Simulation summary

1. Ag7 Cu1 (#166): DFT (r2SCAN) mean Bader charge (Cu) 0.10 e, mean Bader charge (Ag) -0.01 e
2. Bi1 Ge1 In1 O5 (#15): DFT (r2SCAN) energy of formation -1.65 eV/atom
3. B1 Cu1 S1 Se1 (#9), Se antisite on the B site (SeB): r²SCAN with HSE06 band edges transition level above valence band (-1/-2) 1.92 eV, transition level below conduction band (-1/-2) 0.46 eV
4. Ru(0001) on Sr-ended SrHfO3(101) (orthorhombic perovskite type): r²SCAN+rVV10 spacing 2.39 Å
5. RhPtZnAl (P4mm): DFT (r2SCAN) volume 13.7 Å³/atom
6. Ir1 Nb1 O6 Pb2 (#225): DFT (LDA) lowest optical phonon at the zone centre (negative if imaginary) -141.7 cm⁻¹
7. tetragonal SrSnO3 (#140), N substitutional on O (NO), position 4a, x/a = 0, y/b = 0, z/c = 0.25: hybrid DFT (HSE06) (remark: further charges may be stable) transition level above valence band (+3/+2) 0.87 eV, transition level below conduction band (+3/+2) 2.61 eV, transition level above valence band (+2/0) 1.32 eV, transition level below conduction band (+2/0) 2.16 eV, transition level above valence band (0/-1) 2.24 eV, transition level below conduction band (0/-1) 1.24 eV
8. Ge1 Lu1 Ru2 Si1 (#107): PBEsol+DMFT largest lasting moment of a d shell in the paramagnet 0.086 μB, largest instantaneous moment of a d shell 1.430 μB, mass enhancement of the quasiparticles 1.090
9. C12H10CoN2O6 (#15): r²SCAN+rVV10 elastic constant (C44) 7.1 GPa, elastic constant (C55) 8.1 GPa, elastic constant (C66) 13.3 GPa, elastic constant (C15) 4.3 GPa, elastic constant (C25) 7.7 GPa, elastic constant (C35) 2.3 GPa
10. In2 O6 Ti1 Zn1 (#146): hybrid DFT (HSE06) calculated band gap 4.00 eV
11. SrGeBr6 (Fm-3m): PET-MAD-S 1.6 (machine-learned potential) lowest optical phonon at the zone centre (negative if imaginary) -44.54 cm⁻¹
12. AgBiOTe (P4/nmm): DFT (r2SCAN) hole mass (in the ab plane) 0.31 m_e, hole mass (along c) 2.2 m_e